DFT results

Calculations on Cr2S2IBr (Pmm2, No. 25) (at 300 K) with r²SCAN+rVV10 yield a lattice thermal conductivity within one 100 nm grain (a) of 8.8 W/(m K), a lattice thermal conductivity within one 100 nm grain (b) of 6.1 W/(m K) and a lattice thermal conductivity within one 100 nm grain (c) of 0.45 W/(m K).
Calculations on the (011) surface of Y4Ga2O (P21/m) with PBEsol yield a surface energy of 1.11 J/m².
Calculations on MnCoGe (Ima2, No. 46) with r2SCAN yield a net magnetic moment of 1.45 μB per atom. When MnCoGe (TiNiSi type, Pnma) is measured, the saturation moment per atom is 1.29 μB.
Calculations on Sc7Ir2Te2 (Imm2, No. 44) with r2SCAN yield a mean interband ε2 from 800 to 2500 nm of 31.
With r²SCAN+U, we obtain for Ba2NiRuO6 (R-3m, No. 166) a field gradient Vzz (Ni) of -0.68 ×10²¹ V/m², a field gradient's asymmetry (Ni) of 0.00, a quadrupole coupling size (Ni) of 2.68 MHz and a highest NQR line (Ni) of 1.34 MHz.
Calculations on YMgIn2 (P4/mmm) with r2SCAN yield a bulk modulus of 59 GPa.
With G0W0 with spin-orbit coupling, we obtain for Mg2ZnTe3 (Cmc2_1, No. 36) a calculated band gap of 3.30 eV.
With r2SCAN, we obtain for BeZnSe2 (I-42d, No. 122) a volume of 19.8 Å³ per atom.
Calculations on the (10-1) face of Na2O2·8H2O (C2/c, No. 15) (top layer 2 H, then H, from the bulk band edges) with r²SCAN+rVV10 yield a surface electron affinity of 0.67 eV.
Calculations on Y3Co8 (Im-3m, No. 229) with r²SCAN + spin-orbit coupling yield an orbital moments (spins along a, Y) of -0.006 μB.
With r2SCAN, we obtain for FeGa (P4/mmm, No. 123) a bulk modulus of 142 GPa.
With LDA, we obtain for AlSnTe3 (P-31m, No. 162) (-1% biaxial strain in the (0001) plane) a lowest optical phonon at the zone centre (negative if imaginary) of 29.68 cm⁻¹.
Calculations on cubic MgPd (110) on a hexagonal BN (0001) substrate with r²SCAN+rVV10 with HSE06 band edges (remark: this method failed a lab check: a barrier's change between two metals on one substrate) yield an electron barrier of 2.31 eV and a hole barrier of 3.21 eV.
Calculations on C15H18ClNO (P2_1, No. 4) with HSE06 yield a calculated band gap of 5.25 eV.
Calculations on ScZn2 (P6/mmm) (-2% biaxial strain in the (0001) plane) with PET-OMat-S (machine-learned potential) yield a volume of 17.2 Å³ per atom.
With r²SCAN+rVV10, we obtain for C14H20BClFeOSn (P-1) a quadrupole coupling size (B) of 3.71 MHz, a highest NQR line (B) of 1.95 MHz, a field gradient Vzz (O) of 14.0 ×10²¹ V/m², a field gradient's asymmetry (O) of 0.27, a quadrupole coupling size (O) of 8.67 MHz and a highest NQR line (O) of 2.56 MHz.
Calculations on positive charge carriers (holes) in Ba2Sr(BO3)2 (C2/m, No. 12) with r²SCAN + spin-orbit coupling yield a highest power factor over relaxation time (300 K) of 11 ×10¹⁰ W/(m K² s), a highest power factor over relaxation time (600 K) of 21 ×10¹⁰ W/(m K² s) and a highest power factor over relaxation time (900 K) of 22 ×10¹⁰ W/(m K² s).
Calculations on MnIrGe2 (Pmmn, No. 59) with r2SCAN yield a nearest neighbours (Mn–Ge) of 2.51 Å and a nearest neighbours (Ir–Ge) of 2.55 Å.
With r²SCAN+rVV10, we obtain for C28H30O2S2 (P-1, No. 2) an energy above hull of 138 meV/atom, a cohesive energy of 4.90 eV/atom and a density of 1.35 g/cm³.
With r²SCAN shifted to the HSE06 gap, we obtain for AgGaSeS (Cc, No. 9) a calculated onset above band gap of 0.14 eV, an onset of direct absorption at 10 per μm of 3.10 eV, a direct absorption at 589 nm of 1.7 per μm and an efficiency of an ideal solar cell 0.5 μm thick by direct absorption of 22.5 %.
With r2SCAN, we obtain for Ca6PdIn5 (Immm, No. 71) a colour CIELAB (L*) of 79, a colour CIELAB (a*) of 3, a colour CIELAB (b*) of 3 and a colour CIELAB (C*) of 4.
Calculations on Ti2MoFe (P4/mmm) with r2SCAN yield a largest spin moment within a sphere of 2.17 μB.
With r2SCAN, we obtain for ordered Hg0.5Zn0.5S (P-4m2, No. 115) a gap slope with pressure of 34.4 meV/GPa, a calculated gap slope with log volume of -2.34 eV, a calculated least direct gap slope with log volume of -2.34 eV and a hydrostatic bulk modulus of 68.0 GPa.
With r2SCAN, we obtain for Ti2Rh3 (I4/mmm, No. 139) a plasma frequency of 3.79 eV, a rms Fermi velocity of 3.21 ×10⁵ m/s, a resistivity times mean free path of 12.4 ×10⁻¹⁶ Ω m², a lowest plasma frequency of 3.76 eV, a highest plasma frequency of 3.80 eV and a resistivity times mean free path along best axis of 12.1 ×10⁻¹⁶ Ω m².